GGA-PBEsol run on Sc6As2PSe3 (C2/m), uniaxial strain ∥ [100]: +1.2% finished: density of states within about 0.4 eV of the Fermi level = 0.396 states/eV per atom, energy relative to the unstrained cell = 1.248 meV/atom, uniaxial stress, positive in tension = 1.736 GPa
PET-OMAD-S (machine-learned potential) run on Ta4W2Mo3 (P-3m1) (remark: without LO-TO splitting) finished: top optical phonon = 227 cm⁻¹